When NiPd₃Co₂(112̄0) surface (P3m1, #156) (5.3 Å film) is calculated with HSE, the work function is 4.67 eV.
When Nb₆BiTe₈ (P3̄, #147) is calculated with r²SCAN, the states at Fermi level with spin-orbit coupling is 0.67 per eV per atom.